Computed values

Al₃Pt₁₇Tm₄ (space group P4/mmm, #123); r2SCAN meta-GGA (remark: 4f moments left out); magnetic moment per formula unit 0.00 μB
perovskite VSrO₃; BLYP (remark: doubtful); total magnetic moment per formula unit 0.31 μB
La2O3 (space group Cmc21); r2SCAN meta-GGA; magnetic moment 0.00 μB/formula unit
Sc₄GeS₃ (space group P4/mmm, #123); r2SCAN meta-GGA; magnetic moment 0.00 μB per formula unit
Nb2MoO6 (space group P21/c); r²SCAN+rVV10; magnetic moment 0.00 μB per formula unit
CrMoF7 (space group P21); r²SCAN+U+rVV10; magnetic moment 0.00 μB per formula unit
ZnCu₂B₂S₅ (space group Cm, #8); HSE06 hybrid DFT; total spin moment 0.00 μB/formula unit
CrLi₂O₄ (space group Fd3̄m, #227); GGA-PBEsol; net moment per formula unit 0.00 μB
WTaHf₃Si₃N (space group P6₃22, #182); r2SCAN meta-GGA; net magnetic moment 0.00 μB per formula unit
Sr₂SF₂ (space group P3̄m1, #164); r²SCAN+rVV10; M_tot 0.00 μB per formula unit
Sn₂Sb₂Te₅ (space group P3̄m1, #164); HSE06 hybrid DFT; magnetic moment 0.00 μB per formula unit
Au₄Mn (space group C2/m, #12); WC (remark: not the ground state); magnetic moment per formula unit 0.00 μB
CoThB₄ (space group P4/mmm, #123); r2SCAN meta-GGA; net magnetic moment 0.00 μB/formula unit
CaNi₂As₂O₈ (space group R3̄, #148); r²SCAN+U; net magnetic moment 0.00 μB/formula unit
MnCaO₃ (space group R3̄, #148); GGA-PBEsol; M_tot 0.00 μB per formula unit
Cu₂AgAlNi₁₂ (space group P1̄, #2); r2SCAN meta-GGA (remark: another spin order may be lower); net magnetic moment 6.69 μB/formula unit
TiPbNa₂O₄ (space group Cm, #8); r2SCAN meta-GGA; magnetic moment per formula unit 0.00 μB
WNa₂O₄ (space group Fddd, #70); r2SCAN meta-GGA; total magnetic moment per formula unit 0.00 μB
Ru₃Ge (space group P2₁, #4); r2SCAN meta-GGA; magnetic moment 0.00 μB per formula unit
Zr₂Sc₃K₃O₁₀ (space group Cm, #8); r²SCAN+rVV10; net moment per formula unit 0.00 μB
NiBaSb₂ (space group Pmma, #51); r2SCAN meta-GGA; magnetic moment 0.00 μB/formula unit
Zr₃Lu₂C₂O₄ (space group P3̄m1, #164); r2SCAN meta-GGA; magnetic moment 0.00 μB per formula unit
HfTi₂CrN₄ (space group Cmmm, #65); GGA-PBEsol (remark: another spin order may be lower); M_tot 0.98 μB per formula unit
CrGaO₃ (space group R3c, #161); HSE06 hybrid DFT; total magnetic moment 3.0 μB per formula unit